Simulation summary

When omeiite (OsAs2) [Pnnm] is calculated with SCAN, the calculated band gap E_g is 0.86 eV. Experimentally, OsAs2 (Pnnm) has an optical gap of 0.9 eV (300 K, direct). We ran PBEsol+U on Cu₅MnF₁₂ [C2/m] and found that its strongest IR peak position is 472 cm^-1, its integrated intensity of the strongest infrared absorption band is 1190 km/mol, its total infrared intensity is 4177 km/mol and its frequency of the highest polar LO mode is 569 cm^-1. We ran r2SCAN+rVV10 on Ta₂Te [P4/nmm] and found that its cell volume per atom is 21.5 Å^3/atom. We ran DFT (r2SCAN) on La2CoRh4P3 [P-4m2] and found that its average Bader charge of La is 1.58 e, its average Bader charge of Co is 0.26 e, its average Bader charge of Rh is -0.47 e and its average Bader charge of P is -0.52 e. We ran PET-MAD-S 1.6 (machine-learned potential) on RbScTe₂ [P6₃/mmc] and found that its bulk modulus is 32 GPa. We ran DFT (r2SCAN) on Ra₂YPO₆ [Fm3̄m] and found that its heat of formation is -2.90 eV/atom. When Zn₂GeSiN₄ [I4̄2m] (for T = 600 K) is calculated with DFT (r2SCAN), the size of cubic forces relative to harmonic forces in per cent for classical thermal motion is 18, the percentage share of four-phonon interactions in the scattering of heat-conducting phonons is 7 and the Wigner coherence term as a percentage of total κ_L is 1. When Ti₅TaRh₂ [I4/mmm] is calculated with DFT (r2SCAN), the net spin moment is 0.00 μB per atom. When Ba₃Ti₂S₆ [I4/mmm] is calculated with PBEsol+DMFT, the maximum long-time d-shell magnetic moment in the paramagnetic phase is 0.498 Bohr magnetons, the maximum instantaneous local moment of a d shell is 1.561 Bohr magnetons and the QP mass enhancement is 1.464. When B-type Er₂SiO₅ is calculated with DFT (r2SCAN), the average Bader charge of Er is 2.24 e, the average Bader charge of Si is 3.31 e and the average Bader charge of O is -1.56 e. We ran DFT (r2SCAN) on Ba₂BiAlO₆ [Fm3̄m] and found that its effective mass of electrons is 0.15 m_0. When the (101) surface of Cu2GaBSe4 [I-4] (ending in Cu over Se and Cu, from the bulk band edges) is calculated with hybrid DFT (HSE06), the conduction band minimum below the vacuum level is 3.26 eV.